tetragonal Ni2PrSb2 (No. 129) by r²SCAN -> Pr 5d projected DOS at the Fermi level (states/eV per Pr atom) 0.44, Ni 3d projected DOS at the Fermi level (states/eV per Ni atom) 0.47, Sb 5s projected DOS at the Fermi level (states/eV per Sb atom) 0.033, Sb 5p projected DOS at the Fermi level (states/eV per Sb atom) 0.25
tetragonal AuMoTi2 (No. 123), (110) slab, slab thickness = 6.8 Å by HSE06 -> vacuum work function 4.3 eV
triclinic AgH3C5O3S (No. 2) by r²SCAN -> phonon free energy at 50 K 164 meV per atom, phonon free energy at 100 K 162 meV per atom, phonon free energy at 200 K 154 meV per atom, phonon free energy at 298 K 142 meV per atom, phonon free energy at 600 K 82 meV per atom, phonon free energy at 1000 K -39 meV per atom
monoclinic S3SeSn3 (No. 11), conduction electrons by r²SCAN with spin–orbit coupling (remark: The undoped crystal's own electrons and holes change the coefficient by 10 μV/K or more up to 10¹⁹ per cm³ at 300 K, up to 10²⁰ at 600 K and up to 10²⁰ at 900 K, and the second set's often at heavier doping and lower temperature too. Those values, of which some even have their sign reversed, hang on the overlap, and on giving electrons and holes the same relaxation time. r2SCAN can close a real gap. HSE06 gives these bands a gap of 0.20 eV) -> Seebeck coefficient (1e+18 cm⁻³ doping, 300 K) 32 μV/K, Seebeck coefficient (1e+19 cm⁻³ doping, 300 K) -15 μV/K, Seebeck coefficient (1e+20 cm⁻³ doping, 300 K) -120 μV/K, Seebeck coefficient (1e+21 cm⁻³ doping, 300 K) -61 μV/K
orthorhombic GaSn2Y3 (No. 62), 119Sn Mössbauer spectrum by r²SCAN -> ⟨δ⟩ relative to CaSnO3 or SnO2 1.80 mm/s
Au3PO6 (Cmmm) by PBEsol -> average volume per atom 13 Å³/atom
orthorhombic CsGdHgSe3 (No. 63) by r²SCAN+rVV10 -> calculated minimum direct energy gap 1.85 eV, calculated E_gap with SO coupling 1.75 eV [measured: band gap = 2.54 eV (orthorhombic, single crystal, (010) face)]
orthorhombic Fr2S2 (No. 71) by r²SCAN+rVV10 -> n-type DOS effective mass 0.83 m₀, effective density of states in the conduction band at 300 K 1.9e+19 per cm³, CB1–CB2 separation 1.18 eV, hole mass 1.2 m₀, hole DOS mass mdh 1.3 m₀, VB effective density of states at 300 K 3.5e+19 per cm³
triclinic F4MnSn (No. 2) by r²SCAN+U -> elastic tensor component C45 -4.8 GPa, elastic tensor component C46 -2.0 GPa, elastic tensor component C56 -4.5 GPa
orthorhombic InSSc3 (No. 62), (010) slab by r²SCAN+rVV10 -> vacuum work function 3.0 eV
monoclinic AuCuSe4 (No. 11), (10-1) slab, Se-terminated, with 2 Se beneath by r²SCAN -> surface formation energy 0.2 J/m2
R-3m RbTmO2(0001) on I41/amd LuPO4(100) by r²SCAN+rVV10 -> work of separation 0.293 J/m2, shortest distance across the interface 3.15 Å, interfacial dipole shift -0.435 eV